First-principles data

formula; space group; measured; functional; refractive index n_⊥ for polarisation normal to c; n_c
YInSe2; R3m; -; r2SCAN and r2SCAN+rVV10; 2.877; 3.150
In2SnTe4; #82; -; r2SCAN and r2SCAN+rVV10; 3.935; 3.267
ZnS; P3m1; "ZnS (P63mc): refractive index = 2.368 (single crystal, at 589 nm, in the basal plane, 298 K, uniaxial crystal); ZnS (wurtzite, P63mc): refractive index = 2.38 (at 589 nm, along c)"; r2SCAN; 2.322; 2.333
Cu2AuPS4; I-42m; -; r2SCAN; 3.165; 3.017